First-principles data

Formula; Symmetry; Method; Remark; Formation energy per atom [eV atom⁻¹]
tetragonal ordered HfIrCoIn₀.₅Al₀.₅; P-4m2; SCAN; doubtful: it includes the strain energy of another functional's geometry; -0.9
cubic Nb₆PtAl; Pm-3; r²SCAN+SOC; -; -0.4
tetragonal CdSb₂; I4₁22; r²SCAN+rVV10; -; 0.0
orthorhombic Nb₅Ru₆Al; Immm; r²SCAN; -; -0.4
orthorhombic Nb₂As; Pnma; r²SCAN; -; -0.6
MgGe4Te5; I4; r²SCAN+rVV10; -; -0.2
Sc4Ir2Al; R-3m; r²SCAN; -; -0.8
rhombohedral PbB₂HfO₆; R-3; MACE-MPA-0 (machine-learned potential); -; -2.7
monoclinic CsNdCr₂O₈; P2/c; r²SCAN; -; -2.4
Y2Pt4GaSn3; P-4m2; r²SCAN; -; -0.9
orthorhombic YAlN₂; Pna2₁; PET-OMat-S (machine-learned potential); -; -1.5
CaSc4InN3; Cmcm; r²SCAN; -; -1.5